Task: estimate the r2SCAN+rVV10 result for Ca₄P₂Se (Fd3̄m).
Answer: mean atoms-in-molecules (AIM) basin volume for Ca 16.3 Å³, mean atoms-in-molecules (AIM) basin volume for P 46.3 Å³ and mean atoms-in-molecules (AIM) basin volume for Se 58.4 Å³